Calculated properties

- PbF2 in P42/mnm: r2SCAN energy relative to the fluorite structure 96.31 meV/atom